Crystal, Symmetry, Method, Result
TiNbAl6, C2/m, MACE-MPA-0 (machine-learned potential), unit-cell volume 248.1 Å³; number of atoms in the cell 16
TiNbCu4, Amm2, PET-OMAD-S (machine-learned potential), unit cell volume (Z = 2) 158.3 Å³
CuIn4Nb5O20, "P-1, triclinic", DFT (r2SCAN), cell volume 706.8 Å³; number of formula units Z 2
BaCaZn2Ga2, P-3m1, PET-OMat-S (machine-learned potential), volume of the conventional unit cell 149.9 Å³; number of atoms in the cell 6
Rb9In4As7, "P-1, triclinic", r2SCAN+rVV10, unit cell volume 1378 Å³; number of atoms in the cell 40; volume per atom 34.44 Å³
Cs2ReO3Cl3, Pnma, r2SCAN+rVV10, volume of the conventional unit cell (36 atoms) 901.1 Å³; volume per atom 25.03 Å³
monoclinic Fe4Al13, -, LAK, cell volume 1490 Å³; number of formula units Z 6; volume per atom 14.61 Å³
CoNiAg6, "Cmmm, orthorhombic", PET-OMat-S (machine-learned potential), conventional cell volume 259.2 Å³; number of formula units Z 2
SrS2, "I4/mcm, tetragonal", DFT (r2SCAN), unit cell volume (12 atoms) 288.7 Å³; volume per atom 24.06 Å³
Na2TiF6, "P-31m, trigonal", DFT (PBEsol), unit cell volume 116.8 Å³; number of atoms in the cell 9
C5Ge4Si3, "P3m1, trigonal", DFT (r2SCAN), unit cell volume 152.3 Å³; number of atoms in the cell 12
α-MnAs, P63/mmc, MS2, cell volume 64.40 Å³; number of formula units Z 2
Au2AgSn, "P-6m2, hexagonal", DFT (PBEsol), cell volume (4 atoms) 84.53 Å³
NaLuRuH6, F-43m, PET-OMAD-S (machine-learned potential), unit cell volume (36 atoms) 322.2 Å³
MgSnO2, "P4mm, tetragonal", PBE+D3(BJ), volume of the conventional unit cell (4 atoms) 68.18 Å³; volume per atom 17.05 Å³
Sc2NiCu6, C2/m, MACE-MPA-0 (machine-learned potential), volume of the conventional unit cell 250.1 Å³; number of formula units Z 2